Calculated properties

At the DFT (r2SCAN) level, Ca2GaRuO6 in P21/c shows a volume of the conventional unit cell (Z = 2) of 222.4 Å³.
According to r2SCAN+rVV10, LiAgOsBr$_{6}$ in #163 has a volume of the conventional unit cell (Z = 2) of 454.9 Å³.
At the DFT (r2SCAN) level, RbTl$_{2}$Cr$_{3}$O$_{12}$ in #12 shows a volume of the conventional unit cell of 1234 Å³ and a number of formula units Z of 4.
At the DFT (r2SCAN) level, B2 ruthenium aluminide shows a volume of the conventional unit cell (2 atoms) of 26.69 Å³ and a volume per atom of 13.35 Å³.